First-principles data

crystal & space group & theory & result \\
\hline
Ag5BiO4 & P21/c, no. 14 & r2SCAN & unit cell volume (Z = 4) 659.2 Å³ \\
Na3ZnCl5 & I4/mcm, no. 140 & PBEsol & unit cell volume 809.3 Å³; number of atoms in the cell 36 \\
HfZrTiN3 & P-3m1 & r2SCAN+D3(BJ) & volume of the unit cell (12 atoms) 131.6 Å³; volume per atom 10.97 Å³ \\
La2Ge2Se & R-3m, no. 166 & HSE12 & unit cell volume (hexagonal axes, Z = 3) 387.0 Å³; volume per atom 25.80 Å³ \\
Cu3SF & P1, no. 1 & r2SCAN+rVV10 & volume of the unit cell 1070 Å³; number of atoms in the cell 80; volume per atom 13.38 Å³ \\
SnF2 & Pbcn & r2SCAN & volume of the unit cell 271.3 Å³; number of formula units Z 4 \\
La5Cu4As4O4Cl2 & I4/mmm & r2SCAN & cell volume V (Z = 2) 707.6 Å³; volume per atom 18.62 Å³ \\
Na2OsBr6 & P21/c, no. 14 & r2SCAN+rVV10 & unit cell volume (Z = 2) 481.3 Å³ \\
SrSiO3 & Pna21, no. 33 & r2SCAN & conventional cell volume 342.2 Å³; number of atoms in the cell 20 \\
Ba5Rh3N3 & P-62m, no. 189 & r2SCAN & cell volume (11 atoms) 265.1 Å³ \\
cubic LuH2 & - & PET-OMat-S (machine-learned potential) & cell volume (12 atoms) 126.1 Å³ \\
ZrCo3Si4 & Pmm2, no. 25 & PBE & cell volume V (8 atoms) 103.9 Å³; volume per atom 12.99 Å³ \\